{"formula": "ScZrP2", "sg": "P4/mmm", "xc": "r²SCAN", "cell volume [Å³]": 74.40, "number of formula units Z": 1}